First-principles data

Q: What does r2SCAN meta-GGA give for NbV2W (space group Fm-3m)?
A: The reflectivity (450 nm) is 56 %, the reflectivity (550 nm) is 57 %, the reflectivity (633 nm) is 55 % and the reflectivity (650 nm) is 54 %.

Task: estimate the r2SCAN meta-GGA result for orthorhombic Y3ScGe2C (space group Immm, orthorhombic).
Answer: reflectivity (450 nm) 42 %, reflectivity (550 nm) 48 %, reflectivity (633 nm) 48 % and reflectivity (650 nm) 47 %

Task: estimate the r²SCAN+rVV10 result for rhombohedral barium lead antimonide BaPb2Sb2 (space group R-3m, rhombohedral).
Answer: reflectivity (450 nm) 58 %, reflectivity (550 nm) 52 %, reflectivity (633 nm) 49 % and reflectivity (650 nm) 48 %

Task: estimate the r2SCAN meta-GGA result for tetragonal IrAu3Zn4 intermetallic (space group P4/mmm, tetragonal).
Answer: reflectivity (450 nm) 57 %, reflectivity (550 nm) 68 %, reflectivity (633 nm) 74 % and reflectivity (650 nm) 75 %